Crystal  Space group  System  Method  Remark  Result
2H-molybdenum disulphide  -  nearest-neighbor Va_S–Se_S pair  r2SCAN  Se_S–v_S(-1) has its parts in two layers  (−/0) level relative to the valence band maximum 0.63 eV
monoclinic HfO2  P21/c  C on O's site  r2SCAN  -  (3+/4+) level relative to the valence band maximum 1.74 eV; (+/3+) level relative to the valence band maximum 2.06 eV; (2−/+) level relative to the valence band maximum 2.19 eV
Sr3Ge2B6O16  P-1  B_Ge  r2SCAN with HSE06 band edges  further charges may be stable  (−/0) level relative to the valence band maximum 2.01 eV; (−/0) level's depth below the conduction band minimum 4.60 eV
ordered AlSb0.125As0.875  F-43m  C_As, site 24g at 0.5 0.25 0.25  HSE06  -  (−/0) level relative to the valence band maximum 0.08 eV; (−/0) level's depth below the conduction band minimum 1.61 eV
polar orthorhombic zirconium dioxide  -  Ru_i  HSE06  further charges may be stable  (2−/0) level relative to the valence band maximum 4.62 eV; (2−/0) level's depth below the conduction band minimum 0.89 eV
ordered Hg0.5Cd0.5Te  Pmn21  Va_Cd  r2SCAN+rVV10 with HSE06 band edges  -  (2−/0) level relative to the valence band maximum 0.29 eV; (2−/0) level's depth below the conduction band minimum 0.42 eV
NaCaSiO3(OH)  P21  Na on Ca's site  HSE06  further charges may be stable  (−/0) level relative to the valence band maximum 0.81 eV; (−/0) level's depth below the conduction band minimum 5.49 eV
Hf3TiO8  P-1  interstitial H  HSE06  -  (0/+) level relative to the valence band maximum 3.47 eV; (0/+) level's depth below the conduction band minimum 1.20 eV; (−/0) level relative to the valence band maximum 4.60 eV; (−/0) level's depth below the conduction band minimum 0.06 eV
BaSnF6  R-3  Sb on Sn's site  r2SCAN with HSE06 band edges  -  (−/+) level relative to the valence band maximum 5.62 eV; (−/+) level's depth below the conduction band minimum 2.23 eV
Cs2CdSn3Se8  P212121  Al_Sn, site 4a at 0.23 0.43 0.98  r2SCAN+rVV10 with HSE06 band edges  further charges may be stable  (−/0) level relative to the valence band maximum 0.75 eV; (−/0) level's depth below the conduction band minimum 1.27 eV
InGa3N4  Cm  Si on Ga's site, site 2a at 0.5 0 0.5  DD-RSH-CAM  further charges may be stable  (0/+) level relative to the valence band maximum 2.43 eV; (0/+) level's depth below the conduction band minimum 0.02 eV
MgCd2Te3  Cc  H_i  HSE06  -  (−/+) level relative to the valence band maximum 1.22 eV; (−/+) level's depth below the conduction band minimum 0.92 eV
BeSiAsP  Cc  Va_P  HSE06  -  (0/+) level relative to the valence band maximum 0.85 eV; (0/+) level's depth below the conduction band minimum 0.86 eV; (−/0) level relative to the valence band maximum 1.39 eV; (−/0) level's depth below the conduction band minimum 0.32 eV
ordered BaSe0.25S0.75  Cmmm  Va_S, site 4e at 0.25 0.25 0  DD-RSH-CAM  further charges may be stable  (+/2+) level relative to the valence band maximum 2.36 eV; (+/2+) level's depth below the conduction band minimum 1.36 eV; (0/+) level relative to the valence band maximum 3.49 eV; (0/+) level's depth below the conduction band minimum 0.22 eV
Ba2InTaO6  Fm-3m  Ta on In's site  DD-RSH-CAM  further charges may be stable  (+/2+) level relative to the valence band maximum 5.36 eV; (+/2+) level's depth below the conduction band minimum 1.79 eV; (0/+) level relative to the valence band maximum 5.63 eV; (0/+) level's depth below the conduction band minimum 1.53 eV; (−/0) level relative to the valence band maximum 5.75 eV; (−/0) level's depth below the conduction band minimum 1.41 eV
tin monoxide (SnO)  Pmn21  H_i  r2SCAN+rVV10 with HSE06 band edges  -  (−/+) level relative to the valence band maximum 1.55 eV; (−/+) level's depth below the conduction band minimum 0.53 eV
ordered Hf0.5Zr0.5O2  Pc  nearest-neighbor W_Hf–Sr_Hf pair, an ordered alloy  HSE06  -  (−/0) level relative to the valence band maximum 3.43 eV; (−/0) level's depth below the conduction band minimum 2.16 eV; (2−/−) level relative to the valence band maximum 3.90 eV; (2−/−) level's depth below the conduction band minimum 1.68 eV; (3−/2−) level relative to the valence band maximum 4.92 eV; (3−/2−) level's depth below the conduction band minimum 0.66 eV
amorphous HfSiO4  -  Si on Hf's site, mean over sites  HSE06  this method failed its lab check; a learned potential made the glass  (2−/0) level relative to the valence band maximum 5.22 eV; (2−/0) level's depth below the conduction band minimum 0.72 eV
ScRhF6  R-3  interstitial Rh  DD-RSH-CAM  further charges may be stable  (2+/3+) level relative to the valence band maximum 1.98 eV; (2+/3+) level's depth below the conduction band minimum 6.23 eV; (+/2+) level relative to the valence band maximum 3.67 eV; (+/2+) level's depth below the conduction band minimum 4.54 eV; (0/+) level relative to the valence band maximum 5.82 eV; (0/+) level's depth below the conduction band minimum 2.39 eV
BaSi7P10  P1  interstitial H  HSE06  -  (0/+) level relative to the valence band maximum 1.35 eV; (0/+) level's depth below the conduction band minimum 0.03 eV; (−/0) level relative to the valence band maximum 1.38 eV; (−/0) level's depth below the conduction band minimum 0.00 eV
BeAl2SiN4  I-42m  Va_N  DD-RSH-CAM  -  (2+/3+) level relative to the valence band maximum 1.43 eV; (2+/3+) level's depth below the conduction band minimum 4.23 eV; (+/2+) level relative to the valence band maximum 1.58 eV; (+/2+) level's depth below the conduction band minimum 4.08 eV; (0/+) level relative to the valence band maximum 4.80 eV; (0/+) level's depth below the conduction band minimum 0.86 eV
RuSbS  P21/c  N_S  HSE06  -  (0/+) level relative to the valence band maximum 0.36 eV; (0/+) level's depth below the conduction band minimum 1.18 eV; (−/0) level relative to the valence band maximum 0.45 eV; (−/0) level's depth below the conduction band minimum 1.09 eV
AgBiCr2O8  I-4  Va_Bi  r2SCAN with HSE06 band edges  further charges may be stable; By its imaginary polar vibration the perfect crystal would distort at 0 K, and these numbers are for the undistorted form  (3−/+) level relative to the valence band maximum 0.65 eV; (3−/+) level's depth below the conduction band minimum 1.89 eV
orthorhombic antimony(III) oxide  Pccn  Cu_i  r2SCAN with HSE06 band edges  -  (+/2+) level relative to the valence band maximum 0.72 eV; (+/2+) level's depth below the conduction band minimum 2.47 eV; (−/+) level relative to the valence band maximum 2.56 eV; (−/+) level's depth below the conduction band minimum 0.63 eV